{"compound": "nowackiite (Cu₆Zn₃As₄S₁₂)", "system": "(101̄1) surface plane, terminated by Zn (out of ZnS) over S (out of AsS) and Cu and, on the other side, terminated by Zn over As (out of AsS), S (out of ZnS) and AsS", "method": "r²SCAN", "average surface energy [J m⁻²]": 0.64, "average tensile surface stress (τ11 + τ22)/2 [N/m]": 0.2}
{"compound": "Mg₈InBi₆", "space_group": "R3̄, #148", "method": "r2SCAN+rVV10", "computed band-gap energy (incl. SOC) [eV]": 0.00}